First-principles data

PET-MAD-S 1.6 (machine-learned potential) predicts that SrGa6 [P4/mmm] has a volume of the conventional unit cell of 145.5 Å³ and a number of formula units Z of 1.
MACE-MPA-0 (machine-learned potential) predicts that LaYO2 [R-3m] has a volume of the conventional unit cell (hexagonal axes, 12 atoms) of 254.5 Å³.
r2SCAN+rVV10 predicts that Na2TiO3 [Imm2] has a volume of the conventional unit cell (Z = 2) of 137.0 Å³.
vdW-DF-cx predicts that SiGe [P-6m2] has a volume of the conventional unit cell of 87.73 Å³ and a number of atoms in the cell of 4.
LDA gives monoclinic lanthanum tungsten nitride [C2/c, No. 15] a volume of the conventional unit cell of 630.4 Å³ and a number of atoms in the cell of 40.
LDA gives tetragonal CuPdHfSi2 [I-4m2, No. 119] a volume of the conventional unit cell (10 atoms) of 143.2 Å³ and a volume per atom of 14.32 Å³.
r2SCAN predicts that monoclinic Cd2PdRb2Cl8 [C2/m, No. 12] has a volume of the conventional unit cell (26 atoms) of 699.3 Å³.
PBEsol gives cubic CrBaSe3 [Pm-3m, No. 221] (remark: not the ground state) a volume of the conventional unit cell (Z = 1) of 118.9 Å³.